First-principles data

wolframite-type ferrous molybdate in P2/c by r²SCAN => formation enthalpy -1.92 eV atom⁻¹ [experiment: FeMoO4 (phase not stated): formation enthalpy = -257.5 kcal/mol (298 K)]